Within TASK, CoPd3Ni4 (P4/mmm) is found to have a density of states within about 0.2 eV of the Fermi level of 1.168 states/eV per atom, a spin polarisation near the Fermi level of -76.23 % and a largest spin moment on one atom of 2.061 μB.
Within r2SCAN+rVV10, intermetallic Mo2AlNi (Cmmm) (remark: doubtful) is found to have a density of states within about 0.2 eV of the Fermi level of 0.561 states/eV per atom.
intermetallic Ti5In4Al (P4/mmm) was studied in HSEsol, where its density of states within about 0.2 eV of the Fermi level equals 0.497 states/eV per atom.
Within r2SCAN+rVV10, a (110) slab of cobalt nickel arsenide CoNiAs (F-43m) (9.5 Å film) is found to have a density of states within about 0.2 eV of the Fermi level of 0.625 states/eV per atom.
intermetallic VRuCo2 (P4/mmm) was studied in r2SCAN+SOC, where its density of states within about 0.2 eV of the Fermi level equals 0.884 states/eV per atom.
Ca2Pd2Zn (Immm) was studied in DFT-PBEsol, where its density of states within about 0.2 eV of the Fermi level equals 0.390 states/eV per atom, its shear modulus (Hill average) equals 29.60 GPa, its Young's modulus (Hill average) equals 77.91 GPa, its Drude plasma energy (mean over directions) equals 5.101 eV, its resistivity times mean free path, ρλ (mean over directions) equals 13.66 10⁻¹⁶ Ω m² and its Poisson's ratio (Hill average) equals 0.316.
the cadmium selenide CdSe2 (Fm-3m) was studied in DFT-HSE06, where its density of states within about 0.2 eV of the Fermi level equals 0.607 states/eV per atom and its mean Fermi velocity equals 8.591 10⁵ m/s.
intermetallic AgLaPt (P4/nmm) was studied in r2SCAN+SOC, where its density of states within about 0.2 eV of the Fermi level equals 0.436 states/eV per atom.
Within DFT-r2SCAN, intermetallic IrRu (I41/amd) is found to have a density of states within about 0.2 eV of the Fermi level of 0.899 states/eV per atom, a mean Fermi velocity of 6.654 10⁵ m/s, a Drude plasma energy (mean over directions) of 9.830 eV, a Drude plasma energy (in the basal plane) of 9.998 eV, a Drude plasma energy (along c) of 9.484 eV and a resistivity times mean free path, ρλ (mean over directions) of 4.060 10⁻¹⁶ Ω m².
La4PAsSb2 (P2/m) (-0.5% uniaxial strain along [001]) was studied in rev-vdW-DF2, where its density of states within about 0.2 eV of the Fermi level equals 0.138 states/eV per atom.
FeSi2 (I4/mcm) was studied in r2SCAN+rVV10 (remark: not the ground state), where its density of states within about 0.2 eV of the Fermi level equals 0.292 states/eV per atom, its spin polarisation near the Fermi level equals -10.54 % and its largest spin moment on one atom equals 1.347 μB.
the indium telluride In4Te3 (R-3m) was studied in r2SCAN+SOC, where its density of states within about 0.2 eV of the Fermi level equals 0.460 states/eV per atom.
The (010) surface of PdGa3Sn (P21/m) (7.8 Å film) was studied in DFT (LDA), where its density of states within about 0.2 eV of the Fermi level equals 0.307 states/eV per atom.
Within DFT-HSE06, the mercury zinc antimonide Hg2ZnSb2 (P3m1) is found to have a density of states within about 0.2 eV of the Fermi level of 0.321 states/eV per atom.
Within PBEsol+SOC, intermetallic Sc3RhAl3Sn2 (P-62m) is found to have a density of states within about 0.2 eV of the Fermi level of 0.341 states/eV per atom.
Within r2SCAN+SOC, a (001)-oriented Rb surface (I4/mmm) (21.3 Å film) is found to have a density of states within about 0.2 eV of the Fermi level of 0.928 states/eV per atom.
Au2CdGeTe4 (I-42m) (on the lattice of Au2CdSiTe4) was studied in DFT-r2SCAN, where its density of states within about 0.2 eV of the Fermi level equals 0.061 states/eV per atom.
ScMnRhPt (F-43m) was studied in rMS-RPBEl, where its density of states within about 0.2 eV of the Fermi level equals 0.435 states/eV per atom, its mean Fermi velocity equals 4.471 10⁵ m/s, its spin polarisation near the Fermi level equals -1.63 % and its largest spin moment on one atom equals 4.076 μB.
intermetallic W3Nb3Pt2 (Pmm2) was studied in AM05, where its density of states within about 0.2 eV of the Fermi level equals 1.210 states/eV per atom.
the manganese germanide Mn2Ge (P63/mmc) (-3% uniaxial strain along [0001]) was studied in PBEsol+SOC, where its density of states within about 0.2 eV of the Fermi level equals 1.005 states/eV per atom, its largest spin moment on one atom equals 1.923 μB and its largest orbital moment on one atom, in size equals 0.032 μB.
a (010)-oriented Sc2MnFeCGe2 surface (Cm) (9.2 Å film) was studied in DFT-r2SCAN, where its density of states within about 0.2 eV of the Fermi level equals 0.491 states/eV per atom, its spin polarisation near the Fermi level equals 17.25 % and its largest spin moment on one atom equals 2.925 μB.
CaLa2Ga3 (P4/mmm) was studied in DFT (LDA), where its density of states within about 0.2 eV of the Fermi level equals 0.802 states/eV per atom.
Ca2VO4 (I4/mmm) was studied in DFT (LDA), where its density of states within about 0.2 eV of the Fermi level equals 0.322 states/eV per atom, its spin polarisation near the Fermi level equals 72.05 % and its largest spin moment on one atom equals 0.691 μB.
Within DFT-HSE06, the lanthanum carbide LaC2 (Fm-3m) is found to have a density of states within about 0.2 eV of the Fermi level of 0.715 states/eV per atom and a mean Fermi velocity of 6.371 10⁵ m/s.